Task: estimate the r²SCAN+rVV10 result for Sr2Pd2Bi (space group C2/c).
Answer: CIE L* 72, CIE 1976 a* coordinate -1, CIELAB b* (+ yellow, − blue) 3 and C* (CIELAB color) 3

Q: What does r²SCAN+rVV10 give for PdSr2Sb2 (space group C2/m, No. 12)?
A: The CIE L* is 69, the CIE 1976 a* coordinate is 4, the CIELAB b* (+ yellow, − blue) is -1 and the C* (CIELAB color) is 4.

Q: What does r²SCAN give for HfSc2YN4 (space group P2/m, No. 10)?
A: The CIE L* is 36, the CIE 1976 a* coordinate is -7, the CIELAB b* (+ yellow, − blue) is -28 and the C* (CIELAB color) is 29.

Q: What does r²SCAN give for Pt2BaGe2 (space group I4/mmm, No. 139)?
A: The CIE L* is 82, the CIE 1976 a* coordinate is 0.00, the CIELAB b* (+ yellow, − blue) is 13 and the C* (CIELAB color) is 13.

Q: What does r²SCAN give for Sn3PtSr2 (space group Cm, No. 8)?
A: The CIE L* is 79, the CIE 1976 a* coordinate is -2, the CIELAB b* (+ yellow, − blue) is 2 and the C* (CIELAB color) is 3.

Q: What does r²SCAN give for Zn2Ag3 (space group Immm, No. 71)?
A: The CIE L* is 90, the CIE 1976 a* coordinate is 2, the CIELAB b* (+ yellow, − blue) is 9 and the C* (CIELAB color) is 9.

Q: What does r²SCAN give for CrB-type CaSi?
A: The CIE L* is 69, the CIE 1976 a* coordinate is -5, the CIELAB b* (+ yellow, − blue) is -3 and the C* (CIELAB color) is 6.

Task: estimate the r²SCAN result for C15 Co2Yb.
Answer: CIE L* 84, CIE 1976 a* coordinate 0.00, CIELAB b* (+ yellow, − blue) 7 and C* (CIELAB color) 7

Task: estimate the r²SCAN result for Zr2Hf (space group Pnma, No. 62).
Answer: CIE L* 83, CIE 1976 a* coordinate -2, CIELAB b* (+ yellow, − blue) 1 and C* (CIELAB color) 2

Q: What does r²SCAN give for Al4Mg8Ca (space group I4/mmm, No. 139)?
A: The CIE L* is 91, the CIE 1976 a* coordinate is 1, the CIELAB b* (+ yellow, − blue) is -1 and the C* (CIELAB color) is 1.

Task: estimate the r²SCAN result for Ga2PtIrSr (space group P4/nmm, No. 129).
Answer: CIE L* 80, CIE 1976 a* coordinate 3, CIELAB b* (+ yellow, − blue) 3 and C* (CIELAB color) 4

Q: What does r²SCAN give for RuW2V3 (space group P4/mmm, No. 123)?
A: The CIE L* is 82, the CIE 1976 a* coordinate is -1, the CIELAB b* (+ yellow, − blue) is 2 and the C* (CIELAB color) is 2.